crystal	symmetry	method	remark	result
Ti<sub>5</sub>NbZn<sub>6</sub>	Immm	DFT-r2SCAN	doubtful	volume of the unit cell 369.3 Å³; number of atoms in the cell 24; volume per atom 15.39 Å³
IrPt<sub>3</sub>Si<sub>4</sub>	I4mm	MACE-MPA-0 (machine-learned potential)	-	volume of the unit cell 229.4 Å³; number of formula units Z 2
Ag2Ga2SeS3	C2	DFT-HSE06	-	volume of the unit cell 361.0 Å³; number of formula units Z 2; volume per atom 22.56 Å³
SiO<sub>2</sub>	P6<sub>3</sub>22	DFT-PBE	-	volume of the unit cell 195.4 Å³; number of formula units Z 4